According to PET-OMAD-S (machine-learned potential), rhombohedral Ba3Be3As2PH3 (R3, no. 146) has a compression modulus of 57 GPa. At the r2SCAN level, YNi4P2 (P42/mnm) shows a compression modulus of 182 GPa.